{"formula": "alpha-GeSe", "sg": "Pnma", "xc": "r2SCAN meta-GGA", "VBM shift per unit temperature at room temperature excluding lattice expansion [meV/K]": 0.08, "VBM ZPR (fixed lattice) [meV]": 23, "valence band edge shift at room temperature (fixed lattice) [meV]": 36}
{"formula": "chalcopyrite ZnSnP2", "sg": "I-42d", "xc": "r2SCAN meta-GGA", "conduction band edge slope dE_c/dT at room temperature with fixed lattice parameters [meV/K]": -0.19, "conduction band edge shift due to zero-point motion in a fixed cell [meV]": -29, "conduction band edge shift at room temperature (fixed lattice) [meV]": -70}